With PBEsol+DMFT, we obtain for Ga3Co4Ru (space group No. 123) a γ of 28.248 mJ/(mol K²). With PBEsol+DMFT, we obtain for chromium titanium aluminum carbide (TiCr2AlC2) (space group No. 194) a γ of 17.652 mJ/(mol K²). Calculations on Al6Ga2Pt (space group No. 71) with r2SCAN yield an energy above the hull (EAH) of 24 meV atom⁻¹, a cohesive energy per atom of 4.00 eV atom⁻¹, a N(EF) of 0.22 per eV per atom, a γ_bare of 4.77 mJ/(mol K²), a mass density of 5.13 g/cm^3 and a heat of formation with spin-orbit effects included of -0.343 eV atom⁻¹. Calculations on Fe7B3 (space group P63mc) with r2SCAN yield an energy above the hull (EAH) of 67 meV atom⁻¹, a cohesive energy per atom of 5.28 eV atom⁻¹, a N(EF) of 0.36 per eV per atom, a γ_bare of 8.6 mJ/(mol K²) and a mass density of 7.35 g/cm^3. Calculations on Ba2YHfO6 (space group Fm-3m) with r2SCAN yield an energy above the hull (EAH) of 88 meV atom⁻¹, a cohesive energy per atom of 6.47 eV atom⁻¹, a N(EF) of 0.53 per eV per atom, a γ_bare of 12.5 mJ/(mol K²), a mass density of 6.67 g/cm^3 and a heat of formation with spin-orbit effects included of -3.307 eV atom⁻¹. Calculations on Cr4Hf2Ge3C3 (space group No. 15) with r2SCAN yield an energy above the hull (EAH) of 47 meV atom⁻¹, a cohesive energy per atom of 5.43 eV atom⁻¹, a N(EF) of 0.47 per eV per atom, a γ_bare of 13.2 mJ/(mol K²), a mass density of 8.87 g/cm^3 and a heat of formation with spin-orbit effects included of -0.333 eV atom⁻¹. Calculations on Pd2BaO3 (space group No. 141) with r2SCAN yield a vib. entropy (50 K) of 19.2 J/(mol K), a vib. entropy (100 K) of 54.0 J/(mol K), a vib. entropy (200 K) of 112.2 J/(mol K), a vib. entropy (298 K) of 156.6 J/(mol K), a vib. entropy (600 K) of 249.6 J/(mol K) and a vib. entropy (1000 K) of 323.4 J/(mol K). Experimentally, V2AlC (P63/mmc) has a Sommerfeld coefficient of 9.08 mJ/(mol K²) (MAX phase, low-temperature heat capacity). With r2SCAN, we obtain for vanadium aluminum carbide MAX phase (space group No. 194) a ΔSC of 0.031 meV, a London magnetic penetration depth of 56 nm, a ξ of 1700 nm, a renormalized Sommerfeld coefficient γ0(1 + λep) of 8.6 mJ/(K² mol of formula units), a spin-summed Fermi-level DOS of 0.67 per eV per atom and a plasma frequency of 4.1 eV.